Calculated properties

With HSE, we obtain for the (N_Ge + S_Ge) complex in germanium (remark: shallow levels aren't counted) an only stable charge of 1 e.

With HSE, we obtain for the (Be_Ga + Te_As) complex in CuAu-type In₀.₅Ga₀.₅As (long-range-ordered alloy) (remark: shallow levels aren't counted) an only stable charge of 0 e.